Simulation summary

Compound & Symmetry & Theory & Result \\
\hline
Sr$_{4}$BaS$_{5}$ & I4/mmm, tetragonal & WC & unit cell volume 558.2 Å³; number of formula units Z 2 \\
Mg2TaN3 & Cmc21 & PBE0 & unit cell volume (24 atoms) 315.8 Å³ \\
C$_{6}$H$_{12}$S$_{2}$ & P$\bar{1}$, triclinic & rVV10 & unit cell volume (Z = 2) 392.7 Å³ \\
Sr$_{2}$TiSnO$_{6}$ & C2/m, monoclinic & GGA-PBEsol & unit cell volume (20 atoms) 249.6 Å³ \\
Ag8WSb7S8 & Cm & r2SCAN+rVV10 & unit cell volume (Z = 2) 1254 Å³ \\
CeY & R$\bar{3}$m, rhombohedral & PET-OMat-S (machine-learned potential) & unit cell volume (hexagonal axes, 6 atoms) 185.7 Å³ \\
Na$_{3}$SnSb$_{2}$ & Cmmm, orthorhombic & r2SCAN+rVV10 & unit cell volume 303.0 Å³; number of formula units Z 2 \\
LiBaLaIrO$_{6}$ & F$\bar{4}$3m, cubic & r2SCAN meta-GGA & unit cell volume 497.6 Å³; number of atoms in the cell 40 \\
Co3GaAl2 & P4/mmm & HSEsol & unit cell volume (Z = 1) 65.63 Å³; volume per atom 10.94 Å³ \\
TiCoCuIr & F$\bar{4}$3m, cubic & DFT-LDA & unit cell volume 198.3 Å³; number of atoms in the cell 16; volume per atom 12.40 Å³ \\
Hf$_{4}$BN$_{3}$ & Pm$\bar{3}$m, cubic & r2SCAN meta-GGA & unit cell volume (Z = 1) 96.80 Å³ \\
Ti3CrN4 & Pm-3m & GGA-PBEsol & unit cell volume (Z = 1) 72.80 Å³ \\